Computed values

TaPtGa in F-43m by r²SCAN => mean LO phonon frequency ωLO 27 meV
Ca2Mg2As3 in C2/m by r²SCAN => mean LO phonon frequency ωLO 28 meV
2H-aluminum monophosphide by r²SCAN => mean LO phonon frequency ωLO 62 meV
Sr2Ca2As2O in I4/mmm by r2SCAN+rVV10 and r2SCAN => mean LO phonon frequency ωLO 31 meV